{"compound": "MoHfSi2C4", "space_group": "P3m1, No. 156", "method": "r2SCAN meta-GGA", "unit cell volume [Å³]": 98.69, "number of atoms in the cell": 8}
{"compound": "Ge2As2Te", "space_group": "Cmc2_1, No. 36", "method": "r2SCAN+D4", "unit cell volume (Z = 4) [Å³]": 523.4}
{"compound": "Hg6Cs2S7", "space_group": "P4_2nm, No. 102", "method": "PBE+D3", "unit cell volume [Å³]": 827.7, "number of formula units Z": 2}
{"compound": "ordered MgZn0.25Cd0.75In", "space_group": "P-43m, No. 215", "method": "GGA-PBEsol", "unit cell volume (12 atoms) [Å³]": 284.8}
{"compound": "CoTeMoO6", "space_group": "P2_12_12, No. 18", "method": "r2SCAN+rVV10", "remark": "not the ground state", "unit cell volume (Z = 2) [Å³]": 229.8}
{"compound": "PbSn3Cu2", "space_group": "Pn-3m, No. 224", "method": "PET-OMat-S (machine-learned potential)", "unit cell volume (12 atoms) [Å³]": 281.9}
{"compound": "ordered AlP0.25As0.5Sb0.25", "space_group": "Pmm2, No. 25", "method": "GFN1-xTB (tight binding)", "unit cell volume (8 atoms) [Å³]": 178.6}
{"compound": "ordered CdS0.375Se0.125Te0.5", "space_group": "P3m1, No. 156", "method": "Stillinger-Weber (force field)", "unit cell volume (16 atoms) [Å³]": 472.5}